r2SCAN gives TiPdSn (No. 194) an energy above hull of 92 meV/atom, a cohesive energy of 4.56 eV/atom, a states at Fermi level of 0.56 per eV per atom, an unenhanced Sommerfeld coefficient of 3.96 mJ/(mol K²), a density of 8.53 g/cm³ and a formation energy with spin-orbit coupling of -0.539 eV/atom. PBEsol+DMFT gives W₃FeCo₄ (No. 139) an electronic heat capacity coefficient γ of 42.144 mJ/(mol K²). r2SCAN gives NbMoN (P4/nmm) an energy above hull of 0.0 meV/atom, a cohesive energy of 6.51 eV/atom, a states at Fermi level of 0.27 per eV per atom, an unenhanced Sommerfeld coefficient of 1.92 mJ/(mol K²) and a density of 9.05 g/cm³. r2SCAN predicts that La₂Ir₄InGa₃ (No. 115) has an energy above hull of 25 meV/atom, a cohesive energy of 5.48 eV/atom, a states at Fermi level of 0.39 per eV per atom, an unenhanced Sommerfeld coefficient of 9.3 mJ/(mol K²), a density of 11.58 g/cm³ and a formation energy with spin-orbit coupling of -0.736 eV/atom.